Calculated properties

Compound  Symmetry  Case  Functional  Surface energy of the lowest termination of (001) [J/m²]  Work function of the lowest termination of (001) [eV]
Zr3BeB5  P-62m  face: (0 0 1)  r²SCAN  2.04  4.58